Simulation summary

| crystal | space group | functional | average ħω_LO [meV] |
|---|---|---|---|
| Mo₃Te₂Se₄ | P6̄m2, hexagonal | r²SCAN+rVV10 and r²SCAN | 32 |
| Ca₄AsNSe | I4mm, tetragonal | DFT (r2SCAN) | 33 |
| LaZnAl11O19 | P63mc | DFT (r2SCAN) | 76 |
| K₂LiAlH₆ | R3̄m, rhombohedral | DFT (r2SCAN) | 104 |